DFT results

Al$_2$CuNi (space group Cmme, no. 67) was studied in r²SCAN, where its cell volume V (16 atoms) equals 199.1 Å³ and its volume per atom equals 12.45 Å³. Within HSE, CaSrO$_2$ (space group P4/mmm, no. 123) is found to have a cell volume V (4 atoms) of 62.26 Å³. AuTa$_4$ (space group Fmmm, no. 69) was studied in GGA-PBEsol, where its cell volume V (20 atoms) equals 349.1 Å³. Within GGA-PBEsol, Pd$_2$HfMg (space group Cmmm, no. 65) is found to have a cell volume V of 271.0 Å³, a number of formula units Z of 4 and a volume per atom of 16.94 Å³. CsS$_2$AtO$_8$ (space group C2/m, no. 12) was studied in r²SCAN, where its cell volume V equals 457.4 Å³ and its number of atoms in the cell equals 24. Bi$_2$Hg$_2$Ca (space group P$\bar{3}$m1, no. 164) was studied in GGA-PBEsol, where its cell volume V (5 atoms) equals 149.2 Å³. Within r²SCAN, La2Ru2Zn3 (space group C2/m) is found to have a cell volume V (Z = 2) of 281.4 Å³. AlZn$_6$Ta (space group P4/mmm, no. 123) was studied in GGA-PBEsol, where its cell volume V (Z = 1) equals 116.1 Å³ and its volume per atom equals 14.52 Å³.